Computed values

Task: estimate the r2SCAN result for Fe2C (Pbcn).
Answer: energy above the convex hull 197 meV/atom, cohesive energy 5.45 eV/atom, density of states at the Fermi energy 0.60 per eV per atom, bare electronic specific heat coefficient γ 4.20 mJ/(mol K²) and crystal density 7.22 g/cm^3
Measurements on Fe2C (phase not stated) find a density of 7.16 g/cm³ (X-ray density).

Task: estimate the r2SCAN result for GaZn2Ti3 (P4/mmm).
Answer: energy above the convex hull 32 meV/atom, cohesive energy 3.65 eV/atom, density of states at the Fermi energy 0.41 per eV per atom, bare electronic specific heat coefficient γ 5.82 mJ/(mol K²) and crystal density 6.18 g/cm^3

Task: estimate the r2SCAN result for A15 Ta.
Answer: energy above the convex hull 26 meV/atom, cohesive energy 7.94 eV/atom, density of states at the Fermi energy 0.48 per eV per atom, bare electronic specific heat coefficient γ 1.13 mJ/(mol K²), crystal density 16.24 g/cm^3 and ΔHf (incl. SOC) 0.013 eV/atom
As measured, Ta (Im-3m) has a cohesive energy of 185 kcal/mol, or 8.02 eV per atom (heat of atomization), a Sommerfeld coefficient of 6.15 mJ/(mol K²) and a density of 16600 kg/m³, or 16.6 g/cm³ (at STP).

Task: estimate the r2SCAN result for C1b NiMnSb.
Answer: energy above the convex hull 0.0 meV/atom, cohesive energy 3.86 eV/atom, density of states at the Fermi energy 0.29 per eV per atom, bare electronic specific heat coefficient γ 2.07 mJ/(mol K²), crystal density 7.65 g/cm^3 and ΔHf (incl. SOC) -0.376 eV/atom
In the lab, it shows a density of 7530 kg/m³ (C1_b half-Heusler).

Task: estimate the r2SCAN result for ZnRh5Ca2As2 (P4/mbm).
Answer: energy above the convex hull 71 meV/atom, cohesive energy 4.50 eV/atom, density of states at the Fermi energy 0.26 per eV per atom, bare electronic specific heat coefficient γ 6.2 mJ/(mol K²) and crystal density 8.18 g/cm^3

Q: What does r2SCAN give for Au9AgPt2 (P4/mmm)?
A: The energy above the convex hull is 20 meV/atom, the cohesive energy is 3.75 eV/atom, the density of states at the Fermi energy is 0.36 per eV per atom, the bare electronic specific heat coefficient γ is 10.3 mJ/(mol K²), the crystal density is 18.39 g/cm^3 and the ΔHf (incl. SOC) is 0.000 eV/atom.

Q: What does r2SCAN give for GaZn4Rh (C2/c)?
A: The energy above the convex hull is 77 meV/atom, the cohesive energy is 2.58 eV/atom, the density of states at the Fermi energy is 0.20 per eV per atom, the bare electronic specific heat coefficient γ is 2.82 mJ/(mol K²) and the crystal density is 8.40 g/cm^3.

Task: estimate the r2SCAN result for Ir2Nb2Y (I4/mmm).
Answer: energy above the convex hull 69 meV/atom, cohesive energy 6.89 eV/atom, density of states at the Fermi energy 0.64 per eV per atom, bare electronic specific heat coefficient γ 7.60 mJ/(mol K²), crystal density 10.7 g/cm^3 and ΔHf (incl. SOC) -0.652 eV/atom

Q: What does r2SCAN give for GaMg4Ge3 (Pmm2)?
A: The energy above the convex hull is 122 meV/atom, the cohesive energy is 2.81 eV/atom, the density of states at the Fermi energy is 0.29 per eV per atom, the bare electronic specific heat coefficient γ is 5.44 mJ/(mol K²) and the crystal density is 4.05 g/cm^3.

Task: estimate the r2SCAN result for Ga2Cu2Ba (I4/mmm).
Answer: energy above the convex hull 76 meV/atom, cohesive energy 3.37 eV/atom, density of states at the Fermi energy 0.41 per eV per atom, bare electronic specific heat coefficient γ 4.85 mJ/(mol K²) and crystal density 6.21 g/cm^3

Task: estimate the r2SCAN+rVV10 result for CuY3Te2 (C2/m).
Answer: energy above the convex hull 71 meV/atom, cohesive energy 4.78 eV/atom, density of states at the Fermi energy 0.78 per eV per atom, bare electronic specific heat coefficient γ 11.10 mJ/(mol K²), crystal density 5.95 g/cm^3 and ΔHf (incl. SOC) -1.077 eV/atom

Q: What does r2SCAN give for Rh6Ge2Si (P-62m)?
A: The energy above the convex hull is 71 meV/atom, the cohesive energy is 5.50 eV/atom, the density of states at the Fermi energy is 0.81 per eV per atom, the bare electronic specific heat coefficient γ is 17.19 mJ/(mol K²) and the crystal density is 10.41 g/cm^3.